Computed values

Q: What does r²SCAN give for RuSi4P4 (P1) (calculated at 300 K)?
A: The upper cut-off frequency enclosing 50% of the integrated spectral thermal conductivity κ(ω) for 100 nm grains is 127 1/cm and the upper cut-off frequency enclosing 90% of the integrated spectral thermal conductivity κ(ω) for 100 nm grains is 219 1/cm.

Q: What does r²SCAN give for In2TiO5 (Cmcm) (calculated at 300 K)?
A: The upper cut-off frequency enclosing 50% of the integrated spectral thermal conductivity κ(ω) for 100 nm grains is 79 1/cm and the upper cut-off frequency enclosing 90% of the integrated spectral thermal conductivity κ(ω) for 100 nm grains is 253 1/cm.

Task: estimate the r2SCAN+rVV10 result for Mn2TeS6 (C2/m) (calculated at 600 K).
Answer: upper cut-off frequency enclosing 50% of the integrated spectral thermal conductivity κ(ω) for 100 nm grains 71 1/cm and upper cut-off frequency enclosing 90% of the integrated spectral thermal conductivity κ(ω) for 100 nm grains 156 1/cm

Task: estimate the r²SCAN result for Y3InO6 (R-3) (calculated at 300 K).
Answer: upper cut-off frequency enclosing 50% of the integrated spectral thermal conductivity κ(ω) for 100 nm grains 86 1/cm and upper cut-off frequency enclosing 90% of the integrated spectral thermal conductivity κ(ω) for 100 nm grains 205 1/cm

Task: estimate the r²SCAN result for CuTaS3 (Pnma) (at 300 K).
Answer: upper cut-off frequency enclosing 50% of the integrated spectral thermal conductivity κ(ω) for 100 nm grains 54 1/cm and upper cut-off frequency enclosing 90% of the integrated spectral thermal conductivity κ(ω) for 100 nm grains 126 1/cm

Q: What does r²SCAN give for CdO (R3m) (at 300 K)?
A: The upper cut-off frequency enclosing 50% of the integrated spectral thermal conductivity κ(ω) for 100 nm grains is 66 1/cm and the upper cut-off frequency enclosing 90% of the integrated spectral thermal conductivity κ(ω) for 100 nm grains is 152 1/cm.

Q: What does r²SCAN give for BaRu2O6 (P-31m) (calculated at 300 K)?
A: The upper cut-off frequency enclosing 50% of the integrated spectral thermal conductivity κ(ω) for 100 nm grains is 83 1/cm and the upper cut-off frequency enclosing 90% of the integrated spectral thermal conductivity κ(ω) for 100 nm grains is 283 1/cm.

Task: estimate the r2SCAN+rVV10 result for Ba2SiTe2Se2 (P21/m) (calculated at 600 K).
Answer: upper cut-off frequency enclosing 50% of the integrated spectral thermal conductivity κ(ω) for 100 nm grains 31 1/cm and upper cut-off frequency enclosing 90% of the integrated spectral thermal conductivity κ(ω) for 100 nm grains 99 1/cm

Task: estimate the r2SCAN+U result for CoMn2TiO6 (R3) (at 300 K).
Answer: upper cut-off frequency enclosing 50% of the integrated spectral thermal conductivity κ(ω) for 100 nm grains 103 1/cm and upper cut-off frequency enclosing 90% of the integrated spectral thermal conductivity κ(ω) for 100 nm grains 234 1/cm

Q: What does r²SCAN give for Pb2OClF (Cmme) (at 300 K)?
A: The upper cut-off frequency enclosing 50% of the integrated spectral thermal conductivity κ(ω) for 100 nm grains is 42 1/cm and the upper cut-off frequency enclosing 90% of the integrated spectral thermal conductivity κ(ω) for 100 nm grains is 312 1/cm.

Q: What does r2SCAN+rVV10 give for CdSbP (C2) (calculated at 600 K)?
A: The upper cut-off frequency enclosing 50% of the integrated spectral thermal conductivity κ(ω) for 100 nm grains is 36 1/cm and the upper cut-off frequency enclosing 90% of the integrated spectral thermal conductivity κ(ω) for 100 nm grains is 82 1/cm.

Task: estimate the r²SCAN result for Mg2ScCr3S8 (R-3m) (calculated at 600 K).
Answer: upper cut-off frequency enclosing 50% of the integrated spectral thermal conductivity κ(ω) for 100 nm grains 75 1/cm and upper cut-off frequency enclosing 90% of the integrated spectral thermal conductivity κ(ω) for 100 nm grains 202 1/cm